First-principles data

| crystal | symmetry | functional | result |
|---|---|---|---|
| Al2ZnNa6 | C2/m | PBE | unit cell volume 505.1 Å³; number of formula units Z 2 |
| CaSnF4 | P4/mmm | r²SCAN | unit cell volume 89.34 Å³; number of atoms in the cell 6 |
| MgSiO3 | R-3c | LDA | unit cell volume (hexagonal axes) 303.1 Å³; number of atoms in the cell 30 |
| Hg2Te2Se3S | Cm | r²SCAN+D3(BJ) | conventional cell volume 429.8 Å³; number of formula units Z 2 |
| SrV2PdO8 | P-3 | LC-ωPBE | volume of the unit cell 163.9 Å³; number of formula units Z 1 |
| LaTiSbO6 | C2 | r²SCAN | unit cell volume 481.7 Å³; number of formula units Z 4 |
| Zr3O | P6322 | PBEsol | conventional cell volume 139.4 Å³; number of atoms in the cell 8 |
| CuCo2Ta3 | P-3m1 | EAM (force field) | volume of the conventional unit cell 84.58 Å³; number of atoms in the cell 6 |
| Tl2O | R-3m | LDA | unit cell volume (hexagonal axes) 388.4 Å³; number of formula units Z 6; volume per atom 21.58 Å³ |
| Ag2KSbS3 | P-1 | vdW-DF2 | unit cell volume (28 atoms) 782.0 Å³ |
| SiAs2S5 | C2 | r²SCAN+rVV10 | volume of the conventional unit cell (16 atoms) 457.9 Å³ |
| WC-type molybdenum mononitride | P-6m2 | r²SCAN | cell volume V (Z = 1) 20.16 Å³ |